{"formula": "orthorhombic BaSrMgSe3", "sg": "Pnma, #62", "xc": "r2SCAN+rVV10", "energy above hull (E_hull) [meV per atom]": 30, "crystal binding energy relative to isolated atoms [eV per atom]": 4.41, "density [g cm⁻³]": 4.63}
{"formula": "monoclinic Li4BeF6", "sg": "Cc, #9", "xc": "r²SCAN", "average Bader charge of Li [e]": 0.91, "average Bader charge of Be [e]": 1.77, "average Bader charge of F [e]": -0.90}
{"formula": "monoclinic Ti2NbMo", "sg": "C2/m, #12", "xc": "r²SCAN", "(ρλ)_max (worst transport axis) [×10⁻¹⁶ Ω m²]": 14.8}
{"formula": "rutile TiO2", "sg": "P42/mnm", "xc": "r2SCANh", "electronic contribution to the dielectric constant": 6.35, "frequency of the lowest Γ-point optical mode [cm^-1]": 81, "max. Gamma-point phonon frequency (incl. LO/TO splitting) [cm^-1]": 829, "measured": "electronic permittivity = 7.37 (rutile, weighted mean over directions)"}
{"formula": "tetragonal C8H16HgMnN12S8", "sg": "I-4, #82", "xc": "r2SCAN+SOC", "spin magnetization [T]": 0.10}
{"formula": "monoclinic Sr3Al2P4", "sg": "C2/c, #15", "case": "Sr-site Na", "xc": "the study of a defect (r2SCAN, against HSE06's band edges)", "formation energy of the dopant with the Fermi level at midgap [eV]": -0.07}
{"formula": "tetragonal KCeCu2F8", "sg": "I422, #97", "xc": "HSE", "magnitude of the largest Ce magnetic moment within atomic spheres [μ_B]": 0.93, "magnitude of the largest Cu magnetic moment within atomic spheres [μ_B]": 0.81}
{"formula": "Cd2PdCl8", "sg": "C2/m", "xc": "r2SCAN+rVV10 shifted to the HSE06 gap", "refractive index n (λ → ∞)": 2.29, "electronic contribution to the dielectric constant": 5.22, "refractive index at a wavelength of 589 nm": 2.88, "birefringence Δn at long wavelengths": 0.382, "birefringence at 589 nm": 1.041, "direct absorption onset at α = 1 μm⁻¹ [eV]": 2.31}
{"formula": "La8CoIr3", "sg": "R-3m", "xc": "r2SCAN+rVV10", "net magnetization [T]": 0.044, "Fermi-level spin polarization [%]": 0.0}
{"formula": "2H-tungsten(IV) sulfide", "case": "Mg at an interstitial site, in the growth environment that most promotes this defect", "xc": "r2SCAN+rVV10 with HSE06 band edges", "remark": "further charges may be stable", "formation energy ΔE_f with the Fermi level at the center of the bandgap [eV]": 2.46}
{"formula": "amorphous Dy1O0.91N0.39 on 4H-SiC", "xc": "r²SCAN", "remark": "a learned potential made the glass", "density of the dielectric [g cm⁻³]": 8.134, "insulator's high-frequency relative permittivity ε_∞": 4.630}
{"formula": "BaSr3P2Br2", "sg": "Cm", "xc": "r2SCAN+rVV10 shifted to the HSE06 gap", "calculated onset–gap separation (E_onset − E_gap) [eV]": 0.09, "direct absorption onset at α = 10 μm⁻¹ [eV]": 2.64, "α_dir(589 nm) [per μm]": 0.00, "ideal solar conversion efficiency of a 0.5 micron thick PV cell without phonon-assisted absorption [%]": 17.1}
{"formula": "rhombohedral CsLi2ErI6", "sg": "R-3, #148", "xc": "r2SCAN+rVV10", "electron effective mass [mₑ]": 1.90}
{"formula": "hexagonal WCrIr6", "sg": "P-6m2, #187", "xc": "r²SCAN", "remark": "metallic, and in good metals electrons carry most of the heat", "bulk-to-shear modulus ratio": 1.82, "longitudinal speed of sound [km/s]": 5.41, "transverse wave speed c_T [km/s]": 3.05, "average sound velocity [km/s]": 3.39, "Θ_D [K]": 418, "minimum lattice thermal conductivity κ_min [W/m·K]": 1.1}
{"formula": "orthorhombic BaBiO(BO3)", "sg": "Pnma, #62", "xc": "r²SCAN", "remark": "without LO-TO splitting", "top zone-centre optical mode [cm^-1]": 1302}
{"formula": "orthorhombic MoAlO4", "sg": "Cmmm, #65", "xc": "GGA-PBEsol", "lowest optical phonon frequency at Γ (imaginary shown as negative) [cm^-1]": 146.2}